Simulation summary

| formula | space group | theory | remark | result |
|---|---|---|---|---|
| K₃HoO₃ | C2/m | r²SCAN | 4f levels left out | computed band gap 2.69 eV |
| PbSnTe₂ | R-3m | derived from perturbation theory for the dielectric response (r2SCAN) | - | largest principal refractive index 5.78; mean Born charge of Pb 6.60 e |